Simulation summary

BeF2 (space group Fd-3m) was studied in r²SCAN, where its modulus of rigidity equals 31 GPa and its Young modulus equals 81 GPa.
Within r²SCAN, TiZn (space group P4/mmm) is found to have a net magnetization of 0.00 Bohr magnetons per atom.
Within r2SCAN+rVV10, NiKBr₃ (space group P6₃/mmc) is found to have a net magnetization of 0.00 Bohr magnetons per atom.
Within the Bethe-Salpeter equation (on r2SCAN's bands), lithium triborate (space group C2) is found to have a lowest singlet exciton binding energy from the Bethe–Salpeter equation of 1.118 eV, an energy of the first bright exciton relative to the lowest singlet exciton of 0.000 meV, a total oscillator strength of the lowest bright exciton of 0.54 per nm³, a lowest bright exciton oscillator strength for optimally polarised light of 1.6 per nm³ and a singlet–triplet exchange splitting of the lowest exciton of 119.0 meV.
Within LDA, ZnPbSe₂ (space group P4̄m2) (lattice fixed to that of CdZnSe₂) is found to have a softest optical mode frequency at q = 0 (negative if unstable) of -52.43 cm-1.
In experiments on unstrained SnS2 (P-3m1), the electron mobility is 50 cm²/(V s) (single crystal). Within PBEsol on HSE06 bands + spin-orbit coupling, 1T-tin disulfide (+2% biaxial strain parallel to (0001)) is found to have a spherically averaged electron mobility μn (300 K) of 69.83 cm² V⁻¹ s⁻¹, an electron mobility (strain-plane average, 300 K) of 73.01 cm² V⁻¹ s⁻¹, a cross-plane electron mobility (normal to the strained plane, 300 K) of 63.45 cm² V⁻¹ s⁻¹, a directionally averaged hole mobility at 300 K of 24.86 cm² V⁻¹ s⁻¹, an average hole mobility in the strained plane at 300 K of 7.244 cm² V⁻¹ s⁻¹ and a hole mobility μh normal to the plane of strain at 300 K of 60.08 cm² V⁻¹ s⁻¹.
AgReZr₂ (space group P4/mmm) was studied in r²SCAN, where its net magnetization equals 0.00 Bohr magnetons per atom.
Within r²SCAN, ordered Nb₀.₅Ta₀.₅N (space group P3̄m1) (lattice fixed to that of HfTaN₂) is found to have a theoretical E_gap of 0.00 eV.